Computed values

At the r²SCAN level, Y2Sc5Ni2 (Cmce) shows an on-site magnetic moment m_Y of 0.23 μB. According to r2SCAN+rVV10, K2TlCuCl5 (P4/mmm) has an on-site magnetic moment m_Cu of 0.28 μB. According to r2SCAN+U, Na2CaCuF6 (P2_1/c) has an on-site magnetic moment m_Cu of 0.82 μB. At the r²SCAN level, BaCuPuO5 (C2/c) shows an on-site magnetic moment m_Cu of -0.30 μB and an on-site magnetic moment m_Pu of 1.57 μB. At the r2SCAN+U level, RbCaUBr6 (P-31c) shows an on-site magnetic moment m_U of 2.79 μB. According to r2SCAN+U, TlPuO3 (Fd-3m) has an on-site magnetic moment m_Pu of 2.80 μB and an on-site magnetic moment m_O of -0.07 μB. According to r²SCAN, Sr2ZnPtO6 (C2/m) has an on-site magnetic moment m_Pt of 0.59 μB. According to r²SCAN, La10Sn3Ge3 (P-62m) has an on-site magnetic moment m_Ge of -0.07 μB. According to r²SCAN, ScTaGe (P4/nmm) has an on-site magnetic moment m_Sc of 0.25 μB and an on-site magnetic moment m_Ta of 0.07 μB. At the r²SCAN level, UAuSb2 (P4/nmm) shows an on-site magnetic moment m_U of 2.54 μB. At the r2SCAN+U+rVV10 level, C2H18MnN2O12S2 (P-1) shows an on-site magnetic moment m_Mn of 4.30 μB. According to r2SCAN+rVV10, Tl3U3NpS8 (R-3m) has an on-site magnetic moment m_U of 2.36 μB and an on-site magnetic moment m_Np of 3.56 μB. According to r²SCAN, Nb14FeIr (P4/mmm) has an on-site magnetic moment m_Fe of 2.31 μB and an on-site magnetic moment m_Ir of -0.04 μB. According to r²SCAN, Cs3Ag2AcF9 (P-3m1) has an on-site magnetic moment m_Ag of 0.31 μB. According to r2SCAN+U, TlHg2UF6 (Fm-3m) has an on-site magnetic moment m_U of 0.88 μB. According to r²SCAN, Sc3Hf3FeAs2 (P-62m) has an on-site magnetic moment m_Sc of 0.18 μB, an on-site magnetic moment m_Hf of 0.05 μB and an on-site magnetic moment m_Fe of 1.94 μB.